Simulation summary

| Formula | Symmetry | Theory | Result |
|---|---|---|---|
| orthorhombic CdZnTiO<sub>4</sub> | No. 63 | r2SCAN meta-GGA | unit cell volume (Z = 4) 359.8 Å³; volume per atom 12.85 Å³ |
| tetragonal HfNi<sub>6</sub>Sb | No. 123 | HSE06 hybrid DFT | unit-cell volume 100.3 Å³; number of atoms in the cell 8 |
| tetragonal LaPtAuAl<sub>2</sub> | No. 129 | r2SCAN meta-GGA | conventional cell volume (Z = 2) 202.0 Å³ |
| WC-type RuB | - | r2SCAN meta-GGA | conventional cell volume (Z = 1) 20.16 Å³; volume per atom 10.08 Å³ |
| tetragonal AgZnVO<sub>4</sub> | No. 82 | r2SCAN meta-GGA | volume of the conventional unit cell (14 atoms) 210.6 Å³ |
| tetragonal Pd<sub>5</sub>AuBi<sub>2</sub> | No. 139 | GGA-PBEsol | unit cell volume (16 atoms) 277.4 Å³ |
| monoclinic BaSrTiPbO<sub>6</sub> | No. 8 | GGA-PBE | cell volume (20 atoms) 285.2 Å³ |
| tetragonal MgSb<sub>2</sub>O<sub>6</sub> | No. 113 | GGA-PBEsol | cell volume (18 atoms) 209.9 Å³; volume per atom 11.66 Å³ |
| monoclinic CdHgSTe | No. 8 | r2SCAN+D4 | unit cell volume 240.5 Å³; number of formula units Z 2 |
| rhombohedral NiSiO<sub>3</sub> | No. 148 | HSEsol | unit-cell volume (hexagonal axes) 254.7 Å³; number of formula units Z 6; volume per atom 8.489 Å³ |
| tetragonal ReMoO<sub>6</sub> | No. 129 | MACE-MPA-0 (machine-learned potential) | unit cell volume (Z = 2) 225.8 Å³; volume per atom 14.12 Å³ |
| Heusler MnCo<sub>2</sub>Ge | - | MACE-MPA-0 (machine-learned potential) | conventional cell volume (16 atoms) 188.8 Å³; volume per atom 11.80 Å³ |
| tetragonal CdGa<sub>2</sub>SiAs<sub>4</sub> | No. 121 | PBE0-1/3 | unit cell volume (16 atoms) 371.3 Å³; volume per atom 23.20 Å³ |
| tetragonal LaCu<sub>2</sub>Ge<sub>2</sub> | No. 139 | r2SCAN meta-GGA | cell volume 180.7 Å³; number of atoms in the cell 10 |
| CdCu2 | I4/mmm | r2SCAN meta-GGA | unit cell volume (Z = 2) 86.08 Å³; volume per atom 14.35 Å³ |
| Y4As3Se | I4/mmm | r2SCAN meta-GGA | cell volume (16 atoms) 391.2 Å³ |
| orthorhombic Ga<sub>3</sub>NP<sub>2</sub> | No. 44 | GGA-PBEsol | conventional cell volume (Z = 2) 201.5 Å³ |
| orthorhombic PbSnO<sub>3</sub> | No. 38 | PET-MAD-S 1.6 (machine-learned potential) | volume of the conventional unit cell (Z = 2) 138.4 Å³; volume per atom 13.84 Å³ |
| orthorhombic TiWO<sub>5</sub> | No. 38 | GGA-PBEsol | cell volume V (Z = 2) 181.1 Å³ |
| orthorhombic OsB2 | Pmmn | GGA-PBE | conventional cell volume 55.44 Å³; number of atoms in the cell 6; volume per atom 9.240 Å³ |
| orthorhombic Hf<sub>3</sub>TaGa<sub>2</sub> | No. 42 | r2SCAN meta-GGA | cell volume V (Z = 4) 449.8 Å³; volume per atom 18.74 Å³ |
| 211 MAX phase Ta<sub>2</sub>AlC | - | revTPSS | unit cell volume (Z = 2) 113.0 Å³; volume per atom 14.13 Å³ |
| tetragonal CdAc<sub>2</sub>O<sub>4</sub> | No. 139 | r2SCAN meta-GGA | unit-cell volume (Z = 2) 236.4 Å³; volume per atom 16.89 Å³ |
| orthorhombic RbKAuAs | No. 38 | OFR2 | unit cell volume (Z = 4) 482.7 Å³ |
| trigonal PbP | No. 164 | r2SCAN+D3(BJ) | unit cell volume 95.48 Å³; number of formula units Z 2; volume per atom 23.87 Å³ |
| FeV2TeSe5 | Cm | rVV10 | unit cell volume (18 atoms) 389.2 Å³ |
| tetragonal SmRuGe | No. 129 | r2SCAN meta-GGA | volume of the unit cell (Z = 2) 123.5 Å³ |
| rhombohedral Zr<sub>3</sub>N<sub>2</sub> | No. 167 | PET-MAD-S 1.6 (machine-learned potential) | unit cell volume (hexagonal axes, Z = 6) 434.4 Å³; volume per atom 14.48 Å³ |
| tetragonal YRu<sub>4</sub>Sn<sub>6</sub> | No. 121 | r2SCAN meta-GGA | conventional cell volume 463.4 Å³; number of formula units Z 2 |
| rhombohedral GaCrO<sub>3</sub> | No. 148 | r2SCAN+U | volume of the conventional unit cell (hexagonal axes, 30 atoms) 291.3 Å³ |
| rhombohedral BaAl<sub>2</sub>HfO<sub>6</sub> | No. 155 | GGA-PBEsol | unit-cell volume (hexagonal axes) 320.9 Å³; number of atoms in the cell 30 |
| orthorhombic Cs<sub>2</sub>IrS<sub>2</sub> | No. 71 | r2SCAN+rVV10 | cell volume V (10 atoms) 282.0 Å³ |